| compound | space group | theory | result |
|---|---|---|---|
| CaPd2Au4 | I4/mmm | r²SCAN+SOC | cell volume 257.6 Å³; number of formula units Z 2 |
| Ga3Ir2Ti3 | P-62m | BEEF-vdW | cell volume 128.8 Å³; number of formula units Z 1 |
| BaHfP2 | R-3m | hybrid DFT (HSE06) | cell volume (hexagonal axes, 12 atoms) 293.8 Å³ |
| PdAu | P3m1 | DFT (PBEsol) | cell volume 63.25 Å³; number of atoms in the cell 4 |
| germanium monoarsenide (GeAs) | R3m | r²SCAN+D4 | cell volume (hexagonal axes, Z = 9) 439.2 Å³; volume per atom 24.40 Å³ |
| CdAu | R-3m | DFT (PBEsol) | cell volume (hexagonal axes) 109.7 Å³; number of atoms in the cell 6 |
| TaNaO2 | P6_3/mmc | DFT (r2SCAN) | cell volume (16 atoms) 173.8 Å³ |
| α-strontium metasilicate | C2/c | BEEF-vdW | cell volume 930.6 Å³; number of formula units Z 12 |
| antiperovskite potassium auride oxide | - | DFT (PBEsol) | cell volume (Z = 1) 141.0 Å³ |
| Ge2Sc2Te5 | R3m | rev-vdW-DF2 | cell volume (hexagonal axes, 27 atoms) 777.9 Å³; volume per atom 28.81 Å³ |
| SnSSe | P6_3mc | DFT (LDA) | cell volume (Z = 2) 137.5 Å³ |
| Bi2In2Ni3 | C2/m | DFT (PBEsol) | cell volume 265.5 Å³; number of formula units Z 2 |